Computed values

HgCs2Cl4 (Pnma) by AM05 -> unit cell volume 1088 Å³, number of formula units Z 4